Compound; Symmetry; System; Method; Remark; Result
YRhC; P42/mmc; -; HSE12s; without LO-TO splitting; top zone-centre optical mode 810 cm⁻¹
Fd-3m Co3O4(110) on P4mm BaTiO3(110), fit 2; -; -; r2SCAN+rVV10 with HSE06 band edges; -; "valence band discontinuity ΔEv (positive if higher in the film) 0.885 eV; conduction band discontinuity ΔEc (positive if higher in the film) 0.802 eV"
LiCmSe2; I41/amd; -; r2SCAN meta-GGA; -; V/N 25 Å³/atom
ordered PtS1.5Se0.5; Pm, monoclinic; keeping the Sn2S3Se lattice; HSE06 hybrid DFT; -; theoretical electronic band gap 1.6 eV
Hf2TiC3; P-3m1, trigonal; -; r2SCAN meta-GGA; -; bulk modulus B 247 GPa
FeIr4In3; P4/mmm, tetragonal; -2.4% biaxial strain parallel to (001); DFT (PBEsol); -; "a 4.117 Å; cell length c 7.321 Å; calculated density 15.64 g/cm^3; average nearest-neighbor distance ⟨dNN⟩ 2.726 Å; minimum first-shell coordination distance d_min of Ir 2.697 Å; largest Ir–ligand distance in the first coordination shell 2.911 Å"
Im-3m Mo(110) on Pnma Ni2Si(100); -; -; r2SCAN+rVV10; -; "W_sep 4.56 J/m²; shortest film–substrate distance 2.35 Å; work function of the film minus that of the substrate 0.111 eV"
Ag2ZnNiF6; P-1, triclinic; -; r2SCAN+U; -; "energy above the convex hull 1 meV/atom; calculated density 6.14 g/cm^3"
Ag7Zn4Al; C2/m, monoclinic; -; r2SCAN meta-GGA; -; "N_4d(EF) of Ag in states/(eV·Ag atom) 0.040; N_3d(EF) of Zn in states/(eV·Zn atom) 0.005; N_3p(EF) of Al in states/(eV·Al atom) 0.44"
hafnium aluminum oxynitride glass (Al/(Hf+Al) = 0.12, N/(N+O) = 0.41); -; -; r2SCAN+rVV10; a learned potential made the glass; "Cahill–Pohl κ_min at 300 K 0.94 W/m-K; Cahill–Pohl κ_min(T → ∞) 1.0 W/m-K; longitudinal sound velocity vl 4.94 km/s; shear wave velocity 2.59 km/s"
PtSSe on WS2; -; -; r2SCAN+rVV10; -; "binding energy Eb 16.07 meV Å⁻²; separation between the two sheets 3.51 Å; interface dipole (ID) 0.001 eV"
C6H16F4N2Si; P21, monoclinic; -; r2SCAN+rVV10; -; formation energy per atom -0.7 eV/atom